Simulation summary

* cubic CoSe2 (Pa-3): rVV10 unit cell volume 210.6 Å³, number of formula units Z 4, volume per atom 17.55 Å³
* Pt$_{2}$Cd$_{3}$ (P-3m1, No. 164): LDA unit cell volume (Z = 1) 93.30 Å³, volume per atom 18.66 Å³
* Cu2ZnGeTe4 (I-4): r2SCAN unit cell volume (16 atoms) 434.9 Å³
* AuTeS (P-1, No. 2): r2SCAN+D4 unit cell volume 149.1 Å³, number of formula units Z 2
* Ag2NiGeO4 (P2/m): r2SCAN+U unit cell volume (8 atoms) 94.88 Å³, volume per atom 11.86 Å³
* zircon LuVO$_{4}$: PET-OMAD-S+D3(BJ) (machine-learned potential) unit cell volume 302.0 Å³, number of atoms in the cell 24
* FeSi (Pm-3m, No. 221): HSE06 unit cell volume 19.92 Å³, number of atoms in the cell 2
* Na$_{2}$(NH$_{3}$)$_{2}$B$_{12}$H$_{12}$ (P-3m1, No. 164): r2SCAN+rVV10 unit cell volume 308.4 Å³, number of formula units Z 1
* Fe$_{8}$Ga (I4/mmm, No. 139): r2SCAN unit cell volume 215.5 Å³, number of formula units Z 2
* PtSBr$_{2}$ (P2$_{1}$/m, No. 11): LDA unit cell volume 180.0 Å³, number of formula units Z 2
* Cu$_{3}$Ni$_{4}$ZrO$_{12}$ (Im-3, No. 204): r2SCAN+U unit cell volume (Z = 2) 367.2 Å³
* GdAg$_{2}$ (I4/mmm, No. 139): r2SCAN unit cell volume (6 atoms) 131.0 Å³